Simulation summary

At the DFT-r2SCAN level, CaPt5Sn2 (Immm) shows a Vzz(Ca) of 2.13 ×10²¹ V/m², an electric field gradient asymmetry η at the calcium nucleus of 0.26, a Ca quadrupolar coupling magnitude of 2.10 MHz, a frequency of the uppermost Ca NQR line of 0.446 MHz, a Vzz(Sn) of 14.4 ×10²¹ V/m² and an electric field gradient asymmetry η at the tin nucleus of 0.58. At the DFT-r2SCAN level, As2 K3 La1 O8 (P2_1) shows an αe of 3.36, a polaron binding energy E_pol (electron) of 153 meV, a polaron mass for electrons of 1.1 m0 and a ⟨ħω_LO⟩ of 43 meV. At the DFT-r2SCAN level, a Pd3B/AlN(000-1) Schottky contact shows an interface energy E_int of 1.81 J/m^2. At the DFT-r2SCAN level, Pd1 Pt1 Sn2 Sr1 (I-4m2) shows a reflectivity (450 nm) of 34 %, a reflectivity (550 nm) of 49 %, a reflectivity (633 nm) of 56 % and a reflectivity (650 nm) of 58 %. At the DFT-HSE06 level, Cl4 Pd1 (C2/c) shows a calculated Eg^dir of 1.90 eV and a calculated E_gap with SO coupling of 1.82 eV. According to DFT-r2SCAN, Ga2 Mg3 Pd1 Y3 (P-62m) (remark: metallic, and in good metals electrons carry most of the heat) has a B/G of 1.63, a longitudinal sound velocity of 5.05 km s⁻¹, a shear wave velocity of 2.94 km s⁻¹, a Debye velocity of 3.26 km s⁻¹, a Debye temperature (ΘD) of 345 K and a minimum lattice contribution to the thermal conductivity of 0.77 W/mK. At the DFT-r2SCAN level, Ag1 Cu1 Pd2 Sc4 (R-3m) shows a B0 of 107 GPa. According to RPA@r2SCAN, Si1 Te2 (I-42d) has a formation energy from the elements of -0.09 eV atom⁻¹. According to DFT-r2SCAN, YCmZr2O7 (Imma) has a volume of 13.5 Å^3/atom. According to HSE06 + spin-orbit coupling, Ba1 Ge7 P12 (R-3) has an undoped conductivity σ along lattice vector a divided by scattering time τ at 900 K of 0.00062 ×10¹⁸ per Ω m s and an undoped electrical conductivity over relaxation time along the c axis at 900 K of 0.0010 ×10¹⁸ per Ω m s. According to AM05, Cs2InSb (P21/m) (-1% uniaxial strain along [010]) has a volume of 48.0 Å^3/atom. At the DFT-PBEsol level, Co2 Fe1 Rh1 (C2/m) shows a formation energy from the elements of 0.07 eV atom⁻¹. At the DFT-r2SCAN level, Y3Pd2Ag2 (Cmmm) shows a volume-normalized absorption cross section of a small nanosphere in water (400–700 nm) of 25 μm²/μm³ and a volume-normalized absorption cross section of a small nanosphere in water (700–1350 nm) of 7.7 μm²/μm³. According to DFT-HSE06, Fe1 O3 Y1 (R-3c) has a calculated electronic band gap of 3.71 eV. When Fe1 O3 Y1 (Pnma) is measured, the band gap is 2.6 eV. At the HSE06 + spin-orbit coupling level, electron carriers in keatite SiO2 shows a Seebeck coefficient at 900 K and a carrier concentration of 1e+18 cm⁻³ of -553 μV K⁻¹, a Seebeck coefficient at 900 K and a carrier concentration of 1e+19 cm⁻³ of -356 μV K⁻¹ and a Seebeck coefficient at 900 K and a carrier concentration of 1e+20 cm⁻³ of -172 μV K⁻¹. According to DFT-r2SCAN, BaRu3O12 (R3c) (remark: has imaginary modes; may be too low, without LO-TO splitting) has a highest phonon frequency ω_max of 969 1/cm.